At the DFT (LDA) level, WS<sub>2</sub> (space group P6<sub>3</sub>/mmc, #194) shows a unit cell volume (Z = 2) of 102.5 Å³ and a volume per atom of 17.08 Å³.
At the DFT-r2SCAN level, Ti<sub>2</sub>Ru<sub>3</sub>P<sub>2</sub> (space group R3m, #160) shows a unit cell volume (hexagonal axes) of 296.5 Å³ and a number of formula units Z of 3.
At the r2SCANh level, ZnAl<sub>2</sub>O<sub>4</sub> spinel (space group Fd-3m, #227) shows a unit cell volume of 523.0 Å³, a number of atoms in the cell of 56 and a volume per atom of 9.340 Å³.
According to DFT-PBEsol, TiTaSi<sub>4</sub> (space group Amm2, #38) has a unit cell volume (12 atoms) of 171.1 Å³ and a volume per atom of 14.26 Å³.
At the PBE+D3(BJ) level, monoclinic WTiMo₂Te₈ (space group Pm) shows a unit cell volume of 290.4 Å³ and a number of formula units Z of 1.
At the DFT (LDA) level, PbHgSTe (space group Pmm2, #25) shows a unit cell volume of 110.9 Å³, a number of atoms in the cell of 4 and a volume per atom of 27.71 Å³.
According to DFT-r2SCAN, ScGaO (space group I4/mmm, #139) has a unit cell volume of 206.2 Å³, a number of formula units Z of 4 and a volume per atom of 17.18 Å³.
At the DFT-r2SCAN level, Au<sub>6</sub>ZnSb (space group P4/mmm, #123) shows a unit cell volume (Z = 1) of 145.3 Å³.